First-principles data

We ran r2SCAN+rVV10 on GeSiTe<sub>3</sub> (#162) and found that its percent change in lattice parameter a per 1% change in volume is 0.14 and its percent change in lattice parameter c per 1% change in volume is 0.72.

We ran r2SCAN+U on InWO2 (C2/m) and found that its percent change in lattice parameter a per 1% change in volume is 0.62, its percent change in lattice parameter b per 1% change in volume is 0.28 and its percent change in lattice parameter c per 1% change in volume is 0.17.